First-principles data

r2SCAN meta-GGA predicts that monoclinic Zn2Sr3Ge4 (C2/m, no. 12) has a superconducting gap Δ of 0.019 meV, a superconducting London penetration depth of 100 nm, a ξ of 4100 nm, a renormalized Sommerfeld coefficient γ0(1 + λep) of 5.4 mJ/(K² mol of formula units), a spin-summed density of states at the Fermi energy of 0.19 per eV per atom and a plasma energy ħω_p of 2.3 eV. HSE06 + SOC predicts that the In0.5Al0.5P/In0.0625Al0.9375As0.9375P0.0625 heterojunction on a (110) GaAs substrate has a valence band lineup (first layer measured from the second layer) of -0.251 eV, a computed bandgap of the first layer of 2.168 eV and a computed bandgap of the second layer of 1.912 eV. PET-OMat-S (machine-learned potential) predicts that the In_{Tl} defect (6-fold site) in monoclinic Tl3Cs2Br5 (C2/m, no. 12) (1 in every 9 substituted) has a substitutional energy of 0.44 eV. r2SCAN, against HSE06's band edges gives Ag on In's site in InAl3N4 (Cm) a defect donor level below the conduction band edge of 2.74 eV. PBEsol+DMFT predicts that rhombohedral Ru3TaO8 (R-3, no. 148) has a maximum dynamically screened moment of a d shell in the paramagnetic state of 1.059 μ_B, a max. instantaneous d moment of 1.732 μ_B and a quasi-particle mass in units of the bare band mass of 2.840. r2SCAN meta-GGA predicts that tetragonal Al4Zn3MgSr2 (P-4m2, no. 115) has an electron occupation of the 3d subshell per zinc atom of 9.9, an occupied Zn 3d band centre relative to EF of -7.37 eV, an electron occupation of the 3p subshell per aluminum atom of 3.1 and an occupied Al 3p band centre relative to EF of -2.15 eV. r2SCAN+U+rVV10 predicts that trigonal NiAgRbCl6 (P312, no. 149) has an average electron effective mass of 13.00 m₀. r2SCAN meta-GGA gives tetragonal ZnCa4O5 (I4, no. 79) (remark: signs depend on the cell's orientation) a lattice-mediated part of the Pockels coefficient r33 of -2.12 pm/V, a lattice-mediated part of the Pockels coefficient r51 of 0.17 pm/V, a lattice-mediated part of the Pockels coefficient r41 of 0.03 pm/V and a lattice-mediated part of the Pockels coefficient r13 of -0.04 pm/V.